DFT results

DFT-r2SCAN run on hexagonal Au4SrZn6 [P-6m2] finished: energy above hull = 18 meV/atom, cohesive energy = 2.59 eV/atom, states at Fermi level = 0.40 per eV per atom, unenhanced Sommerfeld coefficient = 10.2 mJ/(mol K²), density = 10.55 g/cm³, formation energy with spin-orbit coupling = -0.391 eV/atom